Calculated properties

| formula | symmetry | method | remark | result |
|---|---|---|---|---|
| Sb2AsSe2 | C2/m | r²SCAN+rVV10 | - | net moment per formula unit 0.00 μB |
| ZrHf3N3 | I-43m | r2SCAN | the magnetic order is undecided | total spin moment 0.48 μB per formula unit |
| NpZn2I8 | C2/m | r²SCAN+rVV10 | - | total spin moment per formula unit 0.00 μB |
| GaCuCaBaO3S | P4/nmm | HSE06+D3 | - | magnetic moment 0.00 μB per formula unit |
| CoMnMg | P4mm | r2SCAN | - | net moment per formula unit 0.00 μB |
| AlCr | Cmcm | r2SCAN | another spin order may be lower | net magnetic moment 2.77 μB per formula unit |
| MoCr2Li3O6 | C2/m | optB86b-vdW | doubtful; other calculations of this phase find no net moment | total magnetic moment per formula unit 2.99 μB |
| FeCoNi2 | P4/mmm | TPSS | - | magnetic moment 5.58 μB/formula unit |
| Eu3Rh9Pb3Ge2 | P-62m | PBE+U | another spin order may be lower | total spin moment 20.66 μB per formula unit |
| Mg15MoSi16O48 | Cm | r2SCAN | the magnetic order is undecided | net magnetic moment 2.00 μB per formula unit |
| RuCa2O4 | Cmce | rSCAN | - | net moment 2.00 μB/formula unit |
| Zn4Pt5Ni | P4/mmm | HSE06 | another spin order may be lower | total spin moment 1.66 μB/formula unit |
| Al2NdLaO6 | I-42m | r2SCAN | 4f moments left out | magnetic moment per formula unit 0.00 μB |
| RuCu2EuSr2O8 | P4/mmm | r²SCAN+U | - | total spin moment per formula unit 0.00 μB |
| HfSe | Fm-3m | r2SCAN | - | total spin moment 0.00 μB/formula unit |
| Pb2Pt3O8 | R-3m | r2SCAN | - | magnetic moment 0.00 μB/formula unit |
| Sn3PdRu5Mg3 | I-4m2 | r2SCAN | - | net magnetic moment 0.00 μB/formula unit |
| Ir2FeMg | Fm-3m | r2SCAN | - | magnetic moment per formula unit 4.18 μB |
| TaLiOF4 | I-4 | r²SCAN+rVV10 | - | total spin moment per formula unit 0.00 μB |
| Ir3Re | Pm-3m | PBE | - | net magnetic moment 0.00 μB per formula unit |
| Cs3AuO2 | Ibam | r2SCAN | - | magnetic moment 0.00 μB per formula unit |
| Li6C3Br2 | I4/mmm | HSE06 | - | magnetic moment 0.00 μB per formula unit |
| Co3Au3PdZn | P4mm | LDA | another spin order may be lower | total spin moment 5.35 μB/formula unit |
| AlFeMnAs | P21 | PBE | another spin order may be lower | total magnetic moment 3.08 μB/formula unit |
| TlCdLa | P63/mmc | r2SCAN | - | magnetic moment per formula unit 0.31 μB |
| MoTaO4 | P21/c | r2SCAN | other calculations of this phase find no net moment | net magnetic moment 2.99 μB per formula unit |
| Pb2C | P42/mnm | rev-vdW-DF2 | - | total magnetic moment 0.00 μB/formula unit |
| BaSb2O6 | P-31m | r2SCAN | - | net magnetic moment 0.00 μB per formula unit |
| CaCs2GeTe2Se2 | Fmm2 | HSE06+D3 | - | magnetic moment 0.00 μB/formula unit |
| MnAlSi2 | Pmma | r2SCAN | - | total magnetic moment 0.00 μB per formula unit |
| RhRuFeGe | F-43m | LDA | - | magnetic moment 4.06 μB per formula unit |
| La2LiSbO6 | P21/c | r2SCAN | - | total magnetic moment per formula unit 0.00 μB |